Computed values

crystal & space group & system & functional & remark & result \\
\hline
Zr3TaC2N2 & R-3m & - & PET-OMat-S (machine-learned potential) & - & lowest optical-branch frequency at the BZ center (negative for an imaginary mode) 105.9 cm-1 \\
monoclinic Co2Au10InSn3 & Cm & - & HSE06 & doubtful: it includes the strain energy of another functional's geometry & energy relative to the composition-weighted average of CoAu5In2 and CoAu5Sn2 in their Pm forms -29.24 meV per atom \\
monoclinic SrAlB3O6F2 & P2_1/c & - & r2SCAN & - & rigidity modulus 36.0 GPa; Young's modulus 91.0 GPa; Poisson's ratio 0.26; mass density 3.15 g cm⁻³; bulk modulus B 58.7 GPa; A^U 2.5 \\
rhombohedral Rb3In(OH)6 & R-3c & - & r2SCAN shifted to the HSE06 gap & - & ordinary refractive index at 589 nm 1.58; refractive index along the c axis at 589 nm 1.59 \\
cubic CeRu4P12 & Im-3 & at T = 600 K & r2SCAN & - & median mean free path of heat carriers 26 nm; median heat-carrier speed 3.3 km s⁻¹; median lifetime of heat-carrying phonons 6.8 ps \\
monoclinic C2H10F10N2Np2 & C2/c & (110) facet, terminated by half a layer of F, with F beneath & r2SCAN+rVV10 & - & surface energy per unit area 0.58 J m⁻² \\
Ag9BS6 & P1 & - & HSE06 + SOC & - & 900 K intrinsic carrier concentration 5.1e+16 cm⁻³ \\
AlO(NO3) & I-4 & (100) surface & r2SCAN+rVV10 & - & surface energy per unit area 0.16 J m⁻² \\
monoclinic In2Te2S & C2/m & mobile electrons & HSE06 + SOC & - & peak thermoelectric power factor per relaxation time at 300 K 8.0 ×10¹⁰ W/(m K² s); peak thermoelectric power factor per relaxation time at 600 K 26 ×10¹⁰ W/(m K² s); peak thermoelectric power factor per relaxation time at 900 K 46 ×10¹⁰ W/(m K² s) \\
orthorhombic KMgGaF6 & Imma & - & r2SCAN & - & electron effective mass along b 0.57 m_0; electron effective mass along the a axis 0.59 m_0; electron mass parallel to the c-axis 0.59 m_0 \\
tetragonal PdAgAu & I4_1/amd & - & r2SCAN & - & magnetic moment per atom 0.00 μB per atom \\
triclinic C24H38N4NiO4P2S4 & P-1 & - & r2SCAN+rVV10 & - & N 2p PDOS per atom integrated over occupied states 3.2; band center ε_2p − E_VBM of occupied N states -5.06 eV; H 1s PDOS per atom integrated over occupied states 0.7; band center ε_1s − E_VBM of occupied H states -5.79 eV; Ni 3d PDOS per atom integrated over occupied states 8.4; band center ε_3d − E_VBM of occupied Ni states -2.01 eV \\
tetragonal RbAu4Zn4 & I4/m & - & r2SCAN & - & cell volume per atom 21.1 Å³/atom \\
ScRu3Sn2 & P-3m1 & - & r2SCAN & metallic, and in good metals electrons carry most of the heat & K/G 1.85; longitudinal speed of sound 5.72 km s⁻¹; S-wave velocity VS 3.20 km s⁻¹; mean sound velocity vm 3.57 km s⁻¹; θD 419 K; minimum phonon thermal conductivity 1.1 W m-1 K-1 \\
orthorhombic ordered W0.5Mo0.5 & Cmmm & - & r2SCAN & - & cell volume per atom 15.8 Å³/atom \\
monoclinic MgFe2(PO4)2 & C2/c & - & r2SCAN+U & - & EFG tensor eigenvalue Vzz for Mg 0.87 ×10²¹ V/m²; EFG asymmetry parameter η at the Mg site 0.46; magnitude of the Mg quadrupole coupling constant 4.17 MHz; highest nuclear quadrupole resonance frequency of magnesium 1.20 MHz \\
cubic Mg6Pd7Al16 & Fm-3m & - & r2SCAN & - & ħω_p (intraband, unscreened) 3.34 eV; lowest bulk plasmon energy 15.77 eV; localized surface plasmon resonance quality factor −ε1/ε2 at 633 nm 0.48; solar-weighted absorptance of an optically thick sample 34 %; luminous transmittance of a 10 nm thick film 21 %; mean imaginary part of the interband dielectric function from 800 to 2500 nm 49 \\
TiNbFe4 & F-43m & - & r2SCAN & - & real relative permittivity (n² − k²) at 633 nm -1.4; imaginary part of the dielectric function at 633 nm 31 \\
hexagonal Mg4IrPdIn2 & P-6m2 & - & vdW-DF3-opt1 & - & cell volume per atom 19.3 Å³/atom \\
Zr4InN & P2/m & - & r2SCAN & - & ρλ along the worst axis 38.9 ×10⁻¹⁶ Ω m² \\
rhombohedral Y8C3NSe3 & R-3m & - & r2SCAN & - & real relative permittivity (n² − k²) at 633 nm 7.4; imaginary part of the dielectric function at 633 nm 6.9 \\
Ba3Pb2BiO9 & P-1 & - & r2SCAN & - & ρλ along the worst axis 62.1 ×10⁻¹⁶ Ω m² \\
rhombohedral Rb3La3PuO8 & R-3m & - & r2SCAN & - & size of the spin moment per plutonium atom with spin-orbit interaction included 3.37 μ_B; total spin moment (SOC included) 3.83 μB per formula unit \\
triclinic C22H26Br2N2O2 & P-1 & - & r2SCAN+rVV10 & - & stiffness matrix element C45 3.2 GPa; stiffness matrix element C46 0.5 GPa; stiffness matrix element C56 0.5 GPa \\